DFT results

At the r2SCAN level, NiZnAl4 (I41/amd) shows a V/N of 16.0 Å^3/atom.
At the r2SCAN level, ordered Sc3SbTe0.5Se1.5 (C2/m) shows a V/N of 22.8 Å^3/atom.